Calculated properties

compound  symmetry  case  functional  remark  result
Cs<sub>2</sub>PdC<sub>2</sub>  P-3m1  conduction electrons  HSE06 with spin–orbit coupling  -  Seebeck coefficient at 900 K (doping 1e+18 per cm³) -730 μV/K; Seebeck coefficient at 900 K (doping 1e+19 per cm³) -532 μV/K; Seebeck coefficient at 900 K (doping 1e+20 per cm³) -335 μV/K; Seebeck coefficient at 900 K (doping 1e+21 per cm³) -150 μV/K
Ba3SrO4  Cmmm  electrons  r²SCAN with spin–orbit coupling  -  Seebeck coefficient at 900 K (doping 1e+18 per cm³) -655 μV/K; Seebeck coefficient at 900 K (doping 1e+19 per cm³) -457 μV/K; Seebeck coefficient at 900 K (doping 1e+20 per cm³) -265 μV/K; Seebeck coefficient at 900 K (doping 1e+21 per cm³) -103 μV/K
Ba<sub>3</sub>Sc<sub>4</sub>O<sub>9</sub>  R-3m  conduction electrons  r²SCAN with spin–orbit coupling  -  Seebeck coefficient at 900 K (doping 1e+18 per cm³) -779 μV/K; Seebeck coefficient at 900 K (doping 1e+19 per cm³) -581 μV/K; Seebeck coefficient at 900 K (doping 1e+20 per cm³) -382 μV/K; Seebeck coefficient at 900 K (doping 1e+21 per cm³) -183 μV/K
AuIrSe<sub>2</sub>  R-3m  conduction electrons  r²SCAN with spin–orbit coupling  The undoped crystal's own electrons and holes change the coefficient by 10 μV/K or more up to 10¹⁹ per cm³ at 900 K, and the second set's often at heavier doping and lower temperature too. Those values hang on the gap, and on giving electrons and holes the same relaxation time. r2SCAN usually makes a gap too narrow. HSE06 gives these bands a gap of 1.40 eV  Seebeck coefficient at 900 K (doping 1e+18 per cm³) -359 μV/K; Seebeck coefficient at 900 K (doping 1e+19 per cm³) -447 μV/K; Seebeck coefficient at 900 K (doping 1e+20 per cm³) -275 μV/K; Seebeck coefficient at 900 K (doping 1e+21 per cm³) -114 μV/K
ZrIrBi  F-43m  valence-band holes  HSE06 with spin–orbit coupling  -  Seebeck coefficient at 900 K (doping 1e+18 per cm³) 465 μV/K; Seebeck coefficient at 900 K (doping 1e+19 per cm³) 455 μV/K; Seebeck coefficient at 900 K (doping 1e+20 per cm³) 269 μV/K; Seebeck coefficient at 900 K (doping 1e+21 per cm³) 131 μV/K
Ba<sub>3</sub>SrMg<sub>2</sub>Si<sub>4</sub>O<sub>14</sub>  Cm  conduction electrons  r²SCAN with spin–orbit coupling  -  Seebeck coefficient at 900 K (doping 1e+18 per cm³) -541 μV/K; Seebeck coefficient at 900 K (doping 1e+19 per cm³) -345 μV/K; Seebeck coefficient at 900 K (doping 1e+20 per cm³) -162 μV/K
cadmium(II) telluride  P6<sub>4</sub>22  valence-band holes  HSE06 with spin–orbit coupling  -  Seebeck coefficient at 900 K (doping 1e+18 per cm³) 543 μV/K; Seebeck coefficient at 900 K (doping 1e+19 per cm³) 402 μV/K; Seebeck coefficient at 900 K (doping 1e+20 per cm³) 209 μV/K; Seebeck coefficient at 900 K (doping 1e+21 per cm³) 67 μV/K
Bi<sub>2</sub>Ge<sub>3</sub>O<sub>9</sub>  P6<sub>3</sub>/m  valence-band holes  HSE06 with spin–orbit coupling  -  Seebeck coefficient at 900 K (doping 1e+18 per cm³) 698 μV/K; Seebeck coefficient at 900 K (doping 1e+19 per cm³) 500 μV/K; Seebeck coefficient at 900 K (doping 1e+20 per cm³) 304 μV/K; Seebeck coefficient at 900 K (doping 1e+21 per cm³) 126 μV/K